DFT results

1. ZnNiPdF$_{6}$(10$\bar{1}$0) surface in P$\bar{3}$1c, half a plane of Pd$_{2}$F$_{4}$ termination above ZnNiF$_{4}$: r2SCAN+U moment within spheres of topmost atoms (Pd) 0.01 μB, moment within spheres of topmost atoms (Ni) 1.69 μB
2. NiRh$_{3}$Ga$_{2}$(0001) surface in P$\bar{3}$m1, half a plane of Rh termination above Ga: r2SCAN moment within spheres of topmost atoms (Rh) 0.42 μB, moment within spheres of topmost atoms (Ni) 0.95 μB
3. Sr$_{2}$MoO$_{4}$(0 0 1) surface in Pbca, half a plane of O termination above O, Sr$_{2}$Mo, O, 2 O and O: r2SCAN+U moment within spheres of topmost atoms (Mo) 0.85 μB
4. AgMnPO$_{4}$ (silver manganese phosphate) in P$\bar{1}$, (0 0 1) slab, O termination above P: r2SCAN+U moment within spheres of topmost atoms (Mn) 4.05 μB
5. NiV$_{2}$O$_{6}$ (nickel metavanadate) in C2/c, (1 1 0) slab, O (out of VO$_{2}$) termination above VO (out of VO$_{2}$) and O: r2SCAN+U moment within spheres of topmost atoms (Ni) 1.67 μB
6. Eu$_{2}$PdH$_{4}$(0 0 1) surface in Pnma, EuPdH termination above H: r2SCAN moment within spheres of topmost atoms (Eu) 6.80 μB
7. AuSb$_{2}$F$_{12}$(1 0 1) surface in P$\bar{1}$, 2 F termination above F: r2SCAN+rVV10 moment within spheres of topmost atoms (Au) 0.61 μB
8. CuWO$_{4}$ (copper tungstate) in P$\bar{1}$, (1 1 0) slab, O termination above WO: r2SCAN moment within spheres of topmost atoms (Cu) 0.67 μB
9. Nb$_{5}$Mn$_{4}$P$_{4}$(1 2 1) surface in I4/m, Mn termination above P and Mn: r2SCAN moment within spheres of topmost atoms (Mn) 3.51 μB
10. V$_{2}$S$_{3}$ (vanadium(III) sulfide) in P$\bar{1}$, (0 0 1) slab, half a plane of S termination above V, 2 S, 2 V, 2 S, V, 2 S and V: r2SCAN moment within spheres of topmost atoms (V) 0.33 μB
11. ErMn$_{2}$Si$_{2}$(0 0 1) surface in I4/mmm, half a plane of Er termination above Si: r2SCAN (remark: 4f moments left out) moment within spheres of topmost atoms (Mn) 2.58 μB
12. InAlVF$_{6}$(11$\bar{2}$0) surface in P312, F termination above F and F: r2SCAN+U moment within spheres of topmost atoms (V) 2.18 μB